## ordered Ga0.5Al0.5P [P3m1]
MACE-MPA-0 (machine-learned potential) results
unit cell volume (12 atoms): 250.9 Å³
volume per atom: 20.91 Å³

## CuEr3GeS7 [P6_3]
r²SCAN+rVV10 results
unit cell volume: 472.8 Å³
number of formula units Z: 2

## AlGaNAs [Pmm2]
r2SCAN meta-GGA results
unit cell volume: 64.16 Å³
number of formula units Z: 1

## chalcopyrite CdSnP2 [I-42d]
HSE06+D3 results
unit cell volume: 391.8 Å³
number of formula units Z: 4

## Al3As2Sb [P3m1]
PET-OMat-S (machine-learned potential) results
unit cell volume (Z = 1): 154.1 Å³

## ordered Sn0.25Si0.25Ge0.5 [P3m1]
PET-OMAD-S (machine-learned potential) results
unit cell volume (4 atoms): 98.71 Å³
volume per atom: 24.68 Å³

## Si3C2Ge [P3m1]
GFN1-xTB (tight binding) results
remark: doubtful: it relaxed to a cell whose proportions differ from the given one's by over 8%
unit cell volume: 87.08 Å³
number of atoms in the cell: 6

## ZnAg5 [R32]
r2SCAN meta-GGA results
unit cell volume (hexagonal axes): 301.5 Å³
number of atoms in the cell: 18

## RbGeTaS5 [P-1]
r²SCAN+rVV10 results
unit cell volume: 396.2 Å³
number of atoms in the cell: 16

## C12H16Cl2N4Ni [P2_1/c]
r²SCAN+rVV10 results
unit cell volume: 686.7 Å³
number of atoms in the cell: 70
volume per atom: 9.810 Å³

## Cs(H2S)(SeH) [Cm]
HSE06 hybrid DFT results
unit cell volume (Z = 2): 329.6 Å³

## C4Br6 [C2/m]
DFT-LDA results
unit cell volume (20 atoms): 569.2 Å³
volume per atom: 28.46 Å³